crystal & system & theory & calculated G0W0 direct quasiparticle gap [eV] \\
\hline
calcite-type scandium borate & gap: G0W0 & G0W0 from r²SCAN & 7.59 \\